Ba2LaO6Pa in P2_1/c, monoclinic by r2SCAN -> energy above hull (E_hull) 0.0 meV per atom, atomization energy per atom 6.72 eV/atom, crystallographic density Dx 6.89 g/cm3, ΔEf with SOC -3.585 eV/atom
AuBa2Ga7 in P4mm, tetragonal by r2SCAN -> unscreened intraband plasma energy 4.37 eV, smallest principal Drude plasma energy ħω_p 2.91 eV, position of the lowest plasmon resonance 11.89 eV, LSPR quality factor −ε′/ε″ (λ = 633 nm) 0.14, solar absorptance αs (opaque) 38 %, T_vis of a 10 nm film 22 %
CIrRu2Sc in P4/mmm, tetragonal by r2SCAN -> elastic stiffness constant C11 508 GPa, elastic stiffness constant C12 126 GPa, elastic stiffness constant C13 137 GPa, elastic stiffness constant C33 559 GPa, elastic stiffness constant C44 138 GPa, elastic stiffness constant C66 136 GPa
CaO5Sc2Sr in P4/mmm, tetragonal by r2SCAN -> ΔEf -3.33 eV/atom
Lu2Sc4Bi3Te3 in C2/m by r2SCAN -> theoretical Eg 0.00 eV
CoGdSi in P4/nmm, tetragonal, (103)-oriented surface, top layer Gd0.5Si0.5 (out of CoGdSi), then 0.5 Co (out of CoGdSi), GdCo0.5Si (out of CoGdSi), Gd0.5CoSi0.5 (out of CoGdSi) and CoGdSi by r2SCAN -> specific surface energy 1.35 J/m^2
TlAgUS3 in Cmcm by r2SCAN+rVV10 -> electron density-of-states effective mass 5.6 m₀, Nc at 300 K 3.4e+20 per cm³, energy offset of the next same-spin conduction band 0.00 eV, absolute energy difference between the majority- and minority-spin conduction band edges 0.64 eV, hole mass 3.0 m₀, mh* (DOS) 2.0 m₀
cubic Al3Ti by PBEsol -> V/N 15.4 Å3/atom
SiO2 in Pna21, partner: Ag(001) by r2SCAN+rVV10 -> interfacial adhesion work W_adh with Ag(001) at the r²SCAN+rVV10 level 1.58 J/m^2, r2SCAN+rVV10 wetting ratio with Ag(001) 0.62, interface energy with Ag(001) (r2SCAN+rVV10) 2.04 J/m^2
TiCl4 in P21/c by HSE06 -> theoretical minimum direct energy gap 4.66 eV, theoretical band gap in the presence of spin-orbit coupling 4.62 eV
CsH in P6_3/mmc, hexagonal, (10-10)-oriented surface, 7.4 Å thin film by SCAN+rVV10 (remark: doubtful) -> theoretical Eg 2.13 eV [measured: CsH (Fm-3m): band gap = 4.4 eV (at zero pressure)]
Cs2F4Mn in I4/mmm, tetragonal by r2SCAN+U -> energy above hull (E_hull) 0.0 meV per atom, crystallographic density Dx 4.76 g/cm3